{"compound": "NpCdKCl₆", "space_group": "P-31c, trigonal", "method": "r2SCAN+U", "band center ε_5f − E_VBM of occupied Np states [eV]": -0.21, "Cl 3p PDOS per atom integrated over occupied states": 5.5, "band center ε_3p − E_VBM of occupied Cl states [eV]": -2.98}
{"compound": "NpRb₂Br₂Cl₄", "space_group": "I4/mmm, tetragonal", "method": "r2SCAN+U", "band center ε_4p − E_VBM of occupied Br states [eV]": -1.12, "Cl 3p PDOS per atom integrated over occupied states": 5.4, "band center ε_3p − E_VBM of occupied Cl states [eV]": -1.68}
{"compound": "AgTbBaS₃", "space_group": "C2/m, monoclinic", "method": "r2SCAN+rVV10", "band center ε_3p − E_VBM of occupied S states [eV]": -2.48}
{"compound": "PaPtNaS₃", "space_group": "Cmcm, orthorhombic", "method": "DFT-r2SCAN", "band center ε_3p − E_VBM of occupied S states [eV]": -3.83}
{"compound": "PbLiRb₂Cl₅", "space_group": "Cmc2₁, orthorhombic", "method": "r2SCAN+rVV10", "band center ε_3p − E_VBM of occupied Cl states [eV]": -1.36}
{"compound": "CsBaPuCl6", "space_group": "P-31c", "method": "r2SCAN+U", "band center ε_5f − E_VBM of occupied Pu states [eV]": -0.55, "Cl 3p PDOS per atom integrated over occupied states": 5.6, "band center ε_3p − E_VBM of occupied Cl states [eV]": -2.63}
{"compound": "CsTl3Br4", "space_group": "Cmmm", "method": "r2SCAN+rVV10", "band center ε_4p − E_VBM of occupied Br states [eV]": -1.61}
{"compound": "SrSb2Te4", "space_group": "Cmcm", "method": "r2SCAN+rVV10", "band center ε_5p − E_VBM of occupied Te states [eV]": -2.25}